Simulation summary

r²SCAN run on Zn3Ag4Y2 in Fmmm, no. 69 finished: reflectivity at 450 nm = 53 %, reflectivity at 550 nm = 51 %, reflectivity at 633 nm = 61 %, reflectivity at 650 nm = 63 %
r2SCAN with spin–orbit coupling run on CuAg2PTe4 in I-4, no. 82, hole-type charge carriers (remark: The undoped crystal's own electrons and holes change the coefficient by 10 μV/K or more up to 10¹⁹ per cm³ at 300 K, up to 10²⁰ at 600 K and up to 10²⁰ at 900 K, and the second set's often at heavier doping and lower temperature too. Those values hang on the overlap, and on giving electrons and holes the same relaxation time. r2SCAN can close a real gap. HSE06 gives these bands a gap of 0.37 eV) finished: maximum PF/τ at 600 K with a Seebeck coefficient of at least 100 μV/K in magnitude = 18 ×10¹⁰ W/(m K² s)
r²SCAN run on CoHfSc in C2/m, no. 12 finished: ω_p = 2.14 eV, root-mean-square Fermi velocity = 2.14 ×10⁵ m/s, interconnect figure of merit ρλ = 24.4 ×10⁻¹⁶ Ω m², minimum plasma energy ħω_p = 1.62 eV, Drude plasma energy (maximum over directions) = 2.51 eV, ρλ product along the best axis = 18.6 ×10⁻¹⁶ Ω m²
r²SCAN run on alpha-TiY2O5, V_O⁰ center, 4c site (0.27, 0.25, 0.38), under O-rich conditions finished: formation energy before relaxation = 6.11 eV, change in total magnetic moment = 0.0 Bohr magnetons
r2SCAN+U run on PuIn2CsCl6 in C2, no. 5 finished: number of electrons in occupied 5f states per Pu atom = 5.2, occupied Pu 5f band center relative to the valence band maximum = -0.55 eV, number of electrons in occupied 3p states per Cl atom = 5.4, occupied Cl 3p band center relative to the valence band maximum = -2.72 eV
r2SCAN+U run on NiMgAgF6 in C2/c, no. 15 finished: ratio of bulk modulus to shear modulus = 2.88, speed of sound (longitudinal) = 5.09 km/s, shear sound velocity = 2.48 km/s, mean sound speed = 2.78 km/s, θ_Debye = 359 K, minimum lattice thermal conductivity = 1.0 W/(m·K)
r²SCAN run on HfCaGe2O7 in C2, no. 5 finished: frequency of the most intense Raman mode = 541 cm⁻¹, area percentage of the strongest Raman peak = 14, Raman efficiency of the strongest peak = 37 ×10⁻⁹ per cm per sr, total Raman scattering efficiency S = 270 ×10⁻⁹ per cm per sr, average electronic dielectric constant = 3.36
r2SCAN+rVV10 run on PbLiFrS2 in C2/m, no. 12 finished: energy above the ground-state hull = 7 meV per atom, D_calc = 5.34 g/cm3, formation energy per atom including spin-orbit coupling = -1.064 eV per atom
GGA-PBEsol run on Bi2Ir2O7 in Fd-3m finished: N(E) within ~0.4 eV of E_F = 0.346 states/eV per atom
HSE06 with spin–orbit coupling run on Mo2BiAgO8 in I-4m2, no. 119, n-type carriers finished: peak thermoelectric power factor per relaxation time at 300 K = 13 ×10¹⁰ W/(m K² s), peak thermoelectric power factor per relaxation time at 600 K = 29 ×10¹⁰ W/(m K² s), peak thermoelectric power factor per relaxation time at 900 K = 37 ×10¹⁰ W/(m K² s)
r²SCAN run on GaPtRhMn in Pmmm, no. 47 finished: ε_1 at 633 nm = 0.83, imaginary part of the dielectric function at 633 nm = 19
r²SCAN run on CdAl4P4Se in R3m, at 300 K finished: third-order force as a percentage of the second-order force for classical thermal displacements = 16, percent 4-phonon contribution to τ⁻¹ of heat-carrying phonons = 15, Wigner coherence term as a percentage of total κ_L = 1
HSE06 run on SnGeBi2Te5 in R3m, no. 160, V_Ge⁰ center, 36-atom supercell, elemental reference states (remark: doubtful: it includes the strain energy of another functional's geometry) finished: formation energy = 1.36 eV
HSE06 run on Ti8CN in Fm-3m, no. 225 finished: N(E) within ~0.2 eV of E_F = 0.961 states/eV per atom
r²SCAN run on delafossite YCuO2 in R-3m, (11-20) surface, ending in YCuO2 over YCuO2 finished: outward shift δz of outer Y atoms with respect to mid-slab = -0.18 Å, outward shift δz of outer O atoms with respect to mid-slab = -0.11 Å, outward shift δz of outer Cu atoms with respect to mid-slab = -0.16 Å
r²SCAN run on Sn6Fe6Y in Immm, no. 71 finished: bulk modulus B = 103 GPa